Simulation summary

compound; space group; case; method; remark; result
tetragonal V₅Ge₂B; I4/mcm; -; DFT-r2SCAN; -; "maximum magnetic moment on an individual atom 0.38 μ_B; magnetization 0.00 T; magnitude of the spin polarisation of the Fermi-level density of states 0.00 %; ferromagnetic stabilization energy relative to the lowest competing magnetic order -6 meV per magnetic atom"
triclinic C₈H₁₀F₂N₆O₃; P1̄; -; r2SCAN+rVV10; -; "distance to the convex hull 174 meV/atom; cohesive energy (E_coh) 4.78 eV per atom; mass density 1.81 g/cc"
tetragonal BiPd₅RhMg₅; P4/nmm; (001) face; DFT-r2SCAN; -; work function φ 4.1 eV
tetragonal Sn₄Ag₄EuSr; P4mm; -; DFT-PBEsol; -; total magnetic moment per atom 0.7 Bohr magnetons per atom
triclinic FeKH₄P₄O₁₄; P1̄; -; r2SCAN+U+rVV10; -; "exfoliation energy E_exf with the layer frozen at its bulk geometry 97.7 meV/Å^2; centre-to-centre layer separation in the crystal 7.62 Å; shortest interlayer contact distance d_min 1.51 Å"
trigonal CrAg₂S₂F; P3̄m1; -; DFT-r2SCAN; -; "distance to the convex hull 202 meV/atom; cohesive energy (E_coh) 3.53 eV per atom; mass density 5.92 g/cc"
monoclinic NiCoZr₃; C2/m; -; DFT-r2SCAN; -; total magnetic moment per atom 0.0 Bohr magnetons per atom
rhombohedral Zr₃N₂; R3̄m; at 3 GPa; PET-OMat-S (machine-learned potential); without LO-TO splitting; highest Γ-point phonon frequency 471 1/cm
orthorhombic PdYMg₂; Cmcm; Pt at the Pd position, site fraction 1/6; DFT-PBEsol; -; density of states within about 0.4 eV of the Fermi energy 0.565 states/eV per atom
tetragonal La₅PS₄; I4/mmm; -; r2SCAN+rVV10; -; "R at λ = 450 nm 21 %; R at λ = 550 nm 14 %; R at λ = 633 nm 24 %; R at λ = 650 nm 29 %"
ZrHfO₄; P4̄m2; Hf vacancy, in the growth environment that most promotes this defect; r2SCAN with HSE06 band edges; -; ΔEf(q = -4) with the Fermi energy at the VBM 12.79 eV
trigonal MoW₃Se₄S₄; P3m1; -; r2SCAN+rVV10; -; "in-plane (ab) hole effective mass 0.75 m0; m*h,∥c 2.6 m0"